First-principles data

GaBa2SbO6 (Fm-3m) by r²SCAN → isochoric heat capacity (50 K) 33 J/(mol K), isochoric heat capacity (100 K) 95 J/(mol K), isochoric heat capacity (200 K) 171 J/(mol K), isochoric heat capacity (298 K) 205 J/(mol K), isochoric heat capacity (600 K) 236 J/(mol K), isochoric heat capacity (1000 K) 244 J/(mol K)
CuGeAsSe (R3m) by r²SCAN → isochoric heat capacity (50 K) 30.8 J/(mol K), isochoric heat capacity (100 K) 63.6 J/(mol K), isochoric heat capacity (200 K) 87.6 J/(mol K), isochoric heat capacity (298 K) 94.0 J/(mol K), isochoric heat capacity (600 K) 98.4 J/(mol K), isochoric heat capacity (1000 K) 99.2 J/(mol K)
Mn2Na3SbO6 (C2/m) by r2SCAN+U → isochoric heat capacity (50 K) 30 J/(mol K), isochoric heat capacity (100 K) 102 J/(mol K), isochoric heat capacity (200 K) 200 J/(mol K), isochoric heat capacity (298 K) 245 J/(mol K), isochoric heat capacity (600 K) 283 J/(mol K), isochoric heat capacity (1000 K) 293 J/(mol K)
IrNi2CuO6 (R3) by r2SCAN+U → isochoric heat capacity (50 K) 20 J/(mol K), isochoric heat capacity (100 K) 69 J/(mol K), isochoric heat capacity (200 K) 151 J/(mol K), isochoric heat capacity (298 K) 193 J/(mol K), isochoric heat capacity (600 K) 233 J/(mol K), isochoric heat capacity (1000 K) 243 J/(mol K)
Cu2Ca3SrO6 (Cm) by r²SCAN → isochoric heat capacity (50 K) 31 J/(mol K), isochoric heat capacity (100 K) 110 J/(mol K), isochoric heat capacity (200 K) 209 J/(mol K), isochoric heat capacity (298 K) 250 J/(mol K), isochoric heat capacity (600 K) 286 J/(mol K), isochoric heat capacity (1000 K) 294 J/(mol K)
Cu2Sb-type AlMnGe (P4/nmm) by r²SCAN → isochoric heat capacity (50 K) 11.1 J/(mol K), isochoric heat capacity (100 K) 36.9 J/(mol K), isochoric heat capacity (200 K) 60.6 J/(mol K), isochoric heat capacity (298 K) 67.8 J/(mol K), isochoric heat capacity (600 K) 72.9 J/(mol K), isochoric heat capacity (1000 K) 74.1 J/(mol K)
LiSiB6 (Cmce) by r²SCAN → isochoric heat capacity (50 K) 3.2 J/(mol K), isochoric heat capacity (100 K) 17.6 J/(mol K), isochoric heat capacity (200 K) 63.2 J/(mol K), isochoric heat capacity (298 K) 104.8 J/(mol K), isochoric heat capacity (600 K) 164.8 J/(mol K), isochoric heat capacity (1000 K) 185.6 J/(mol K)
Ge3O4 (P42/mbc) by r²SCAN → isochoric heat capacity (50 K) 21.0 J/(mol K), isochoric heat capacity (100 K) 55.3 J/(mol K), isochoric heat capacity (200 K) 107.1 J/(mol K), isochoric heat capacity (298 K) 135.1 J/(mol K), isochoric heat capacity (600 K) 162.4 J/(mol K), isochoric heat capacity (1000 K) 170.1 J/(mol K)
CoGeF6 (R-3) by r2SCAN+U → isochoric heat capacity (50 K) 25.6 J/(mol K), isochoric heat capacity (100 K) 70.4 J/(mol K), isochoric heat capacity (200 K) 130.4 J/(mol K), isochoric heat capacity (298 K) 160.0 J/(mol K), isochoric heat capacity (600 K) 188.0 J/(mol K), isochoric heat capacity (1000 K) 195.2 J/(mol K)
IrSb2 (P2_1/c) by r²SCAN → isochoric heat capacity (50 K) 22.5 J/(mol K), isochoric heat capacity (100 K) 50.7 J/(mol K), isochoric heat capacity (200 K) 67.2 J/(mol K), isochoric heat capacity (298 K) 71.4 J/(mol K), isochoric heat capacity (600 K) 73.8 J/(mol K), isochoric heat capacity (1000 K) 74.4 J/(mol K)
CuFeCr4S8 (F-43m) by r²SCAN → isochoric heat capacity (50 K) 45 J/(mol K), isochoric heat capacity (100 K) 148 J/(mol K), isochoric heat capacity (200 K) 267 J/(mol K), isochoric heat capacity (298 K) 308 J/(mol K), isochoric heat capacity (600 K) 339 J/(mol K), isochoric heat capacity (1000 K) 346 J/(mol K)
CrZnTeO6 (P-31c) by r²SCAN → isochoric heat capacity (50 K) 21.6 J/(mol K), isochoric heat capacity (100 K) 59.4 J/(mol K), isochoric heat capacity (200 K) 123.3 J/(mol K), isochoric heat capacity (298 K) 162.9 J/(mol K), isochoric heat capacity (600 K) 205.2 J/(mol K), isochoric heat capacity (1000 K) 216.9 J/(mol K)
Cu2HgSiTeS3 (Cm) by r²SCAN → isochoric heat capacity (50 K) 66.4 J/(mol K), isochoric heat capacity (100 K) 117.6 J/(mol K), isochoric heat capacity (200 K) 164.8 J/(mol K), isochoric heat capacity (298 K) 181.6 J/(mol K), isochoric heat capacity (600 K) 194.4 J/(mol K), isochoric heat capacity (1000 K) 197.6 J/(mol K)
MnCu2GeTe2S2 (C2) by r²SCAN → isochoric heat capacity (50 K) 69.6 J/(mol K), isochoric heat capacity (100 K) 128.8 J/(mol K), isochoric heat capacity (200 K) 174.4 J/(mol K), isochoric heat capacity (298 K) 187.2 J/(mol K), isochoric heat capacity (600 K) 196.0 J/(mol K), isochoric heat capacity (1000 K) 198.4 J/(mol K)
GaSrAsO (P6_3mc) by r²SCAN → isochoric heat capacity (50 K) 25.2 J/(mol K), isochoric heat capacity (100 K) 54.0 J/(mol K), isochoric heat capacity (200 K) 79.6 J/(mol K), isochoric heat capacity (298 K) 89.2 J/(mol K), isochoric heat capacity (600 K) 96.8 J/(mol K), isochoric heat capacity (1000 K) 98.8 J/(mol K)
ScMg2BiO6 (R3) by r²SCAN → isochoric heat capacity (50 K) 17 J/(mol K), isochoric heat capacity (100 K) 61 J/(mol K), isochoric heat capacity (200 K) 146 J/(mol K), isochoric heat capacity (298 K) 190 J/(mol K), isochoric heat capacity (600 K) 232 J/(mol K), isochoric heat capacity (1000 K) 243 J/(mol K)
Ca2AlWO6 (P21/c) by r2SCAN+U → isochoric heat capacity (50 K) 20 J/(mol K), isochoric heat capacity (100 K) 71 J/(mol K), isochoric heat capacity (200 K) 148 J/(mol K), isochoric heat capacity (298 K) 189 J/(mol K), isochoric heat capacity (600 K) 230 J/(mol K), isochoric heat capacity (1000 K) 242 J/(mol K)
AlScLa2S6 (P2_1/c) by r²SCAN → isochoric heat capacity (50 K) 53 J/(mol K), isochoric heat capacity (100 K) 132 J/(mol K), isochoric heat capacity (200 K) 205 J/(mol K), isochoric heat capacity (298 K) 227 J/(mol K), isochoric heat capacity (600 K) 244 J/(mol K), isochoric heat capacity (1000 K) 247 J/(mol K)
HgP2 (R3m) by r2SCAN+rVV10 → isochoric heat capacity (50 K) 30.3 J/(mol K), isochoric heat capacity (100 K) 43.5 J/(mol K), isochoric heat capacity (200 K) 59.4 J/(mol K), isochoric heat capacity (298 K) 66.6 J/(mol K), isochoric heat capacity (600 K) 72.6 J/(mol K), isochoric heat capacity (1000 K) 74.1 J/(mol K)
Ba7Cr(BO3)6 (P-1) by r2SCAN+U → isochoric heat capacity (50 K) 141 J/(mol K), isochoric heat capacity (100 K) 291 J/(mol K), isochoric heat capacity (200 K) 461 J/(mol K), isochoric heat capacity (298 K) 554 J/(mol K), isochoric heat capacity (600 K) 698 J/(mol K), isochoric heat capacity (1000 K) 755 J/(mol K)
LaSb3O9 (Cmcm) by r²SCAN → isochoric heat capacity (50 K) 35 J/(mol K), isochoric heat capacity (100 K) 95 J/(mol K), isochoric heat capacity (200 K) 186 J/(mol K), isochoric heat capacity (298 K) 239 J/(mol K), isochoric heat capacity (600 K) 296 J/(mol K), isochoric heat capacity (1000 K) 313 J/(mol K)
Zr3GaO (Cmcm) by r²SCAN → isochoric heat capacity (50 K) 23.0 J/(mol K), isochoric heat capacity (100 K) 65.0 J/(mol K), isochoric heat capacity (200 K) 101.0 J/(mol K), isochoric heat capacity (298 K) 113.0 J/(mol K), isochoric heat capacity (600 K) 121.5 J/(mol K), isochoric heat capacity (1000 K) 123.5 J/(mol K)
Zr2MgK2Se6 (C2/m) by r2SCAN+rVV10 → isochoric heat capacity (50 K) 99 J/(mol K), isochoric heat capacity (100 K) 195 J/(mol K), isochoric heat capacity (200 K) 250 J/(mol K), isochoric heat capacity (298 K) 263 J/(mol K), isochoric heat capacity (600 K) 272 J/(mol K), isochoric heat capacity (1000 K) 273 J/(mol K)
Ru2Gd5O12 (C2/m) by r²SCAN → isochoric heat capacity (50 K) 61 J/(mol K), isochoric heat capacity (100 K) 158 J/(mol K), isochoric heat capacity (200 K) 304 J/(mol K), isochoric heat capacity (298 K) 376 J/(mol K), isochoric heat capacity (600 K) 445 J/(mol K), isochoric heat capacity (1000 K) 464 J/(mol K)
Ni2LaB2C (I4/mmm) by r²SCAN → isochoric heat capacity (50 K) 20.4 J/(mol K), isochoric heat capacity (100 K) 55.2 J/(mol K), isochoric heat capacity (200 K) 96.0 J/(mol K), isochoric heat capacity (298 K) 115.8 J/(mol K), isochoric heat capacity (600 K) 137.4 J/(mol K), isochoric heat capacity (1000 K) 144.6 J/(mol K)
Ga4ZnAs4S (R3m) by r²SCAN → isochoric heat capacity (50 K) 66 J/(mol K), isochoric heat capacity (100 K) 143 J/(mol K), isochoric heat capacity (200 K) 211 J/(mol K), isochoric heat capacity (298 K) 231 J/(mol K), isochoric heat capacity (600 K) 245 J/(mol K), isochoric heat capacity (1000 K) 248 J/(mol K)
MnScSi (P-62m) by r²SCAN → isochoric heat capacity (50 K) 9.9 J/(mol K), isochoric heat capacity (100 K) 35.1 J/(mol K), isochoric heat capacity (200 K) 59.7 J/(mol K), isochoric heat capacity (298 K) 67.2 J/(mol K), isochoric heat capacity (600 K) 72.9 J/(mol K), isochoric heat capacity (1000 K) 74.1 J/(mol K)
Ra2H2Te (I4/mmm) by r2SCAN+rVV10 → isochoric heat capacity (50 K) 55.0 J/(mol K), isochoric heat capacity (100 K) 69.0 J/(mol K), isochoric heat capacity (200 K) 80.0 J/(mol K), isochoric heat capacity (298 K) 92.5 J/(mol K), isochoric heat capacity (600 K) 113.0 J/(mol K), isochoric heat capacity (1000 K) 120.0 J/(mol K)
Cu2Bi2YO4Se2 (I4/mmm) by r2SCAN+rVV10 → isochoric heat capacity (50 K) 73 J/(mol K), isochoric heat capacity (100 K) 144 J/(mol K), isochoric heat capacity (200 K) 213 J/(mol K), isochoric heat capacity (298 K) 242 J/(mol K), isochoric heat capacity (600 K) 265 J/(mol K), isochoric heat capacity (1000 K) 271 J/(mol K)
TaEuBa2O6 (R-3) by r²SCAN → isochoric heat capacity (50 K) 59 J/(mol K), isochoric heat capacity (100 K) 120 J/(mol K), isochoric heat capacity (200 K) 183 J/(mol K), isochoric heat capacity (298 K) 211 J/(mol K), isochoric heat capacity (600 K) 238 J/(mol K), isochoric heat capacity (1000 K) 245 J/(mol K)
CoNi2AgF8 (Cmmm) by r2SCAN+U → isochoric heat capacity (50 K) 48 J/(mol K), isochoric heat capacity (100 K) 128 J/(mol K), isochoric heat capacity (200 K) 222 J/(mol K), isochoric heat capacity (298 K) 259 J/(mol K), isochoric heat capacity (600 K) 288 J/(mol K), isochoric heat capacity (1000 K) 295 J/(mol K)
EuSeO3Cl (Pnma) by r²SCAN → isochoric heat capacity (50 K) 39.0 J/(mol K), isochoric heat capacity (100 K) 73.8 J/(mol K), isochoric heat capacity (200 K) 106.2 J/(mol K), isochoric heat capacity (298 K) 122.4 J/(mol K), isochoric heat capacity (600 K) 141.0 J/(mol K), isochoric heat capacity (1000 K) 146.4 J/(mol K)